At the DFT-PBEsol level, Sc₂BN₃ (P3̄m1) shows a conventional cell volume (6 atoms) of 55.36 Å³ and a volume per atom of 9.227 Å³. According to DFT-r2SCAN, Hf₃RhIr₂ intermetallic (P4/mmm) has a volume of the conventional unit cell (Z = 1) of 103.9 Å³ and a volume per atom of 17.32 Å³.